Within WC, CrN6Nb3Zr2 [P3m1, no. 156] (nonmagnetic calculation) (remark: doubtful: it includes the strain energy of another functional's geometry) is found to have an E − E(FM start) of 214.8 meV per Cr atom.